Within HSE06 hybrid DFT, Ti2Al (P63/mmc) is found to have a unit cell volume of 97.90 Å³ and a number of formula units Z of 2.
Within DFT-LDA, anti-Ruddlesden–Popper Ba4As2O is found to have a unit cell volume of 436.0 Å³ and a number of formula units Z of 2.
Within PET-OMAD-S+D3(BJ) (machine-learned potential), RbKScSbTe4 (P2/m) is found to have a unit cell volume (Z = 1) of 256.7 Å³.
Within r2SCAN meta-GGA, FeRuIrGe (F-43m) is found to have a unit cell volume (Z = 4) of 216.5 Å³ and a volume per atom of 13.53 Å³.
SrIr2GaSi (P4/nmm) was studied in r2SCAN meta-GGA, where its unit cell volume equals 180.6 Å³ and its number of formula units Z equals 2.
Within rev-vdW-DF2, W3MoS8 (P-6m2) is found to have a unit cell volume of 215.4 Å³, a number of formula units Z of 1 and a volume per atom of 17.95 Å³.
Within r2SCAN meta-GGA, Bi2RuFeO6 (C2/m) is found to have a unit cell volume (20 atoms) of 253.9 Å³.
CaC2O4 (P42/mnm) was studied in r2SCAN+rVV10, where its unit cell volume (Z = 2) equals 173.9 Å³.